First-principles data

When tetragonal Ba₂PdPt₃Zn₄ (space group P-4m2) is calculated with r2SCAN, the plasma frequency is 3.32 eV, the rms Fermi velocity is 5.86 ×10⁵ m/s, the resistivity times mean free path is 28.9 ×10⁻¹⁶ Ω m², the lowest plasma frequency is 2.26 eV, the highest plasma frequency is 3.74 eV and the resistivity times mean free path along best axis is 23.5 ×10⁻¹⁶ Ω m².
We ran r²SCAN+rVV10 on triclinic C₂₀H₁₂N₄NiS₈ (space group P-1) and found that its plasma frequency is 0.32 eV, its rms Fermi velocity is 0.68 ×10⁵ m/s, its resistivity times mean free path is 389 ×10⁻¹⁶ Ω m², its lowest plasma frequency is 0.02 eV, its highest plasma frequency is 0.50 eV and its resistivity times mean free path along best axis is 184 ×10⁻¹⁶ Ω m².
When tetragonal NiPdPtTa (space group I-4m2) is calculated with r2SCAN, the plasma frequency is 4.23 eV, the rms Fermi velocity is 5.16 ×10⁵ m/s, the resistivity times mean free path is 14.8 ×10⁻¹⁶ Ω m², the lowest plasma frequency is 4.08 eV, the highest plasma frequency is 4.52 eV and the resistivity times mean free path along best axis is 12.5 ×10⁻¹⁶ Ω m².
When monoclinic Mn₂N₂PSr (space group P2₁) is calculated with r2SCAN, the plasma frequency is 1.39 eV, the rms Fermi velocity is 2.68 ×10⁵ m/s, the resistivity times mean free path is 73.9 ×10⁻¹⁶ Ω m², the lowest plasma frequency is 0.45 eV, the highest plasma frequency is 2.27 eV and the resistivity times mean free path along best axis is 29.8 ×10⁻¹⁶ Ω m².
We ran r2SCAN on orthorhombic InPt₂Sc (space group Cmcm) and found that its plasma frequency is 4.92 eV, its rms Fermi velocity is 6.34 ×10⁵ m/s, its resistivity times mean free path is 13.5 ×10⁻¹⁶ Ω m², its lowest plasma frequency is 4.02 eV, its highest plasma frequency is 5.92 eV and its resistivity times mean free path along best axis is 9.16 ×10⁻¹⁶ Ω m².
We ran r2SCAN on Pd2Ag2Ga7 (space group C2/m) and found that its plasma frequency is 5.28 eV, its rms Fermi velocity is 8.00 ×10⁵ m/s, its resistivity times mean free path is 15.2 ×10⁻¹⁶ Ω m², its lowest plasma frequency is 4.60 eV, its highest plasma frequency is 6.22 eV and its resistivity times mean free path along best axis is 11.7 ×10⁻¹⁶ Ω m².
When orthorhombic GaInIr (space group Pnma) is calculated with r2SCAN, the plasma frequency is 4.90 eV, the rms Fermi velocity is 7.30 ×10⁵ m/s, the resistivity times mean free path is 15.6 ×10⁻¹⁶ Ω m², the lowest plasma frequency is 4.17 eV, the highest plasma frequency is 6.08 eV and the resistivity times mean free path along best axis is 10.8 ×10⁻¹⁶ Ω m².
When tetragonal BaCu₄P₂Sb (space group P4/mmm) is calculated with r2SCAN, the plasma frequency is 3.98 eV, the rms Fermi velocity is 5.68 ×10⁵ m/s, the resistivity times mean free path is 18.8 ×10⁻¹⁶ Ω m², the lowest plasma frequency is 2.34 eV, the highest plasma frequency is 4.58 eV and the resistivity times mean free path along best axis is 14.5 ×10⁻¹⁶ Ω m².
When orthorhombic CrFe₂V₃ (space group Cmmm) is calculated with r2SCAN, the plasma frequency is 3.58 eV, the rms Fermi velocity is 2.87 ×10⁵ m/s, the resistivity times mean free path is 12.3 ×10⁻¹⁶ Ω m², the lowest plasma frequency is 3.43 eV, the highest plasma frequency is 3.78 eV and the resistivity times mean free path along best axis is 11.7 ×10⁻¹⁶ Ω m².
When monoclinic Mg₂RuZn₆ (space group C2/m) is calculated with r2SCAN, the plasma frequency is 3.65 eV, the rms Fermi velocity is 5.50 ×10⁵ m/s, the resistivity times mean free path is 21.8 ×10⁻¹⁶ Ω m², the lowest plasma frequency is 3.12 eV, the highest plasma frequency is 4.52 eV and the resistivity times mean free path along best axis is 15.1 ×10⁻¹⁶ Ω m².
When tetragonal B₄Co₄Nd (space group P4₂/n) is calculated with r2SCAN, the plasma frequency is 1.53 eV, the rms Fermi velocity is 1.48 ×10⁵ m/s, the resistivity times mean free path is 33.5 ×10⁻¹⁶ Ω m², the lowest plasma frequency is 1.25 eV, the highest plasma frequency is 1.98 eV and the resistivity times mean free path along best axis is 23.2 ×10⁻¹⁶ Ω m².
When FeCo3 (space group P4/nmm) is calculated with r2SCAN, the plasma frequency is 7.14 eV, the rms Fermi velocity is 5.61 ×10⁵ m/s, the resistivity times mean free path is 7.30 ×10⁻¹⁶ Ω m², the lowest plasma frequency is 6.82 eV, the highest plasma frequency is 7.29 eV and the resistivity times mean free path along best axis is 6.33 ×10⁻¹⁶ Ω m².
We ran r2SCAN on Mg2NiCu (space group P4/mmm) and found that its plasma frequency is 6.04 eV, its rms Fermi velocity is 7.50 ×10⁵ m/s, its resistivity times mean free path is 10.7 ×10⁻¹⁶ Ω m², its lowest plasma frequency is 5.99 eV, its highest plasma frequency is 6.16 eV and its resistivity times mean free path along best axis is 10.6 ×10⁻¹⁶ Ω m².
We ran r2SCAN on SrAgGa2 (space group R-3m) and found that its plasma frequency is 4.75 eV, its rms Fermi velocity is 6.88 ×10⁵ m/s, its resistivity times mean free path is 17.6 ×10⁻¹⁶ Ω m², its lowest plasma frequency is 2.56 eV, its highest plasma frequency is 5.53 eV and its resistivity times mean free path along best axis is 13.8 ×10⁻¹⁶ Ω m².
When orthorhombic C₄SbZr₆ (space group Cmcm) is calculated with r2SCAN, the plasma frequency is 2.52 eV, the rms Fermi velocity is 4.47 ×10⁵ m/s, the resistivity times mean free path is 35.7 ×10⁻¹⁶ Ω m², the lowest plasma frequency is 1.63 eV, the highest plasma frequency is 3.00 eV and the resistivity times mean free path along best axis is 23.7 ×10⁻¹⁶ Ω m².
When Sc5Ni2Pt (space group I4/mcm) is calculated with r2SCAN, the plasma frequency is 2.07 eV, the rms Fermi velocity is 1.70 ×10⁵ m/s, the resistivity times mean free path is 21.3 ×10⁻¹⁶ Ω m², the lowest plasma frequency is 1.75 eV, the highest plasma frequency is 2.21 eV and the resistivity times mean free path along best axis is 19.0 ×10⁻¹⁶ Ω m².
We ran r2SCAN on tetragonal B₄CrV (space group I-4m2) and found that its plasma frequency is 3.41 eV, its rms Fermi velocity is 3.38 ×10⁵ m/s, its resistivity times mean free path is 15.4 ×10⁻¹⁶ Ω m², its lowest plasma frequency is 1.35 eV, its highest plasma frequency is 4.06 eV and its resistivity times mean free path along best axis is 10.9 ×10⁻¹⁶ Ω m².
We ran r2SCAN on tetragonal Cr₃MoRh₄ (space group I4/mmm) and found that its plasma frequency is 4.32 eV, its rms Fermi velocity is 3.41 ×10⁵ m/s, its resistivity times mean free path is 10.2 ×10⁻¹⁶ Ω m², its lowest plasma frequency is 3.64 eV, its highest plasma frequency is 4.63 eV and its resistivity times mean free path along best axis is 8.81 ×10⁻¹⁶ Ω m².
When monoclinic AsBa₆I₃Se₂ (space group C2/m) is calculated with r²SCAN+rVV10, the plasma frequency is 2.96 eV, the rms Fermi velocity is 5.92 ×10⁵ m/s, the resistivity times mean free path is 34.1 ×10⁻¹⁶ Ω m², the lowest plasma frequency is 2.73 eV, the highest plasma frequency is 3.09 eV and the resistivity times mean free path along best axis is 31.9 ×10⁻¹⁶ Ω m².
We ran r2SCAN on Fe2Rh3Ir5 (space group C2/m) and found that its plasma frequency is 2.80 eV, its rms Fermi velocity is 2.26 ×10⁵ m/s, its resistivity times mean free path is 15.7 ×10⁻¹⁶ Ω m², its lowest plasma frequency is 2.60 eV, its highest plasma frequency is 3.00 eV and its resistivity times mean free path along best axis is 13.6 ×10⁻¹⁶ Ω m².
When triclinic Ag₅BaS₄ (space group P-1) is calculated with r²SCAN+rVV10, the plasma frequency is 1.18 eV, the rms Fermi velocity is 1.76 ×10⁵ m/s, the resistivity times mean free path is 66.8 ×10⁻¹⁶ Ω m², the lowest plasma frequency is 0.56 eV, the highest plasma frequency is 1.59 eV and the resistivity times mean free path along best axis is 38.0 ×10⁻¹⁶ Ω m².
We ran r2SCAN on orthorhombic Au₃In₅La₂ (space group Cmc2₁) and found that its plasma frequency is 3.11 eV, its rms Fermi velocity is 4.60 ×10⁵ m/s, its resistivity times mean free path is 25.0 ×10⁻¹⁶ Ω m², its lowest plasma frequency is 2.19 eV, its highest plasma frequency is 3.84 eV and its resistivity times mean free path along best axis is 17.0 ×10⁻¹⁶ Ω m².
We ran r2SCAN on cubic MgNiPtTi (space group F-43m) and found that its plasma frequency is 1.68 eV, its rms Fermi velocity is 2.34 ×10⁵ m/s and its resistivity times mean free path is 42.8 ×10⁻¹⁶ Ω m².
When trigonal Ag₆AlY₂ (space group P-3m1) is calculated with r2SCAN, the plasma frequency is 4.39 eV, the rms Fermi velocity is 6.11 ×10⁵ m/s, the resistivity times mean free path is 17.4 ×10⁻¹⁶ Ω m², the lowest plasma frequency is 4.00 eV, the highest plasma frequency is 5.08 eV and the resistivity times mean free path along best axis is 14.0 ×10⁻¹⁶ Ω m².